First-principles data

spinel Al2CdO4 [No. 227] by HSE → theoretical lowest direct bandgap 4.48 eV
tetragonal Ba2CuO4Tl [No. 123] by HSE → theoretical lowest direct bandgap 1.41 eV, theoretical E_g^SOC 0.38 eV
double perovskite Ca2InO6Ta by HSE → theoretical lowest direct bandgap 5.90 eV, theoretical E_g^SOC 5.65 eV, theoretical density 6.28 g cm⁻³, formation energy ΔE_cp relative to the most competing phases -8 meV atom⁻¹
monoclinic Br2LaO [No. 12] by HSE → theoretical lowest direct bandgap 3.19 eV
Rb3Cu2Sn2Cl13 [Pmm2] by HSE → theoretical lowest direct bandgap 1.23 eV
triclinic Ag3CuF6 [No. 2] by r2SCAN+rVV10 → theoretical lowest direct bandgap 0.63 eV
hexagonal Mo2Te6W [No. 187] by HSE → theoretical lowest direct bandgap 1.30 eV
monoclinic AgAuI6Rb2 [No. 4] by HSE → theoretical lowest direct bandgap 0.96 eV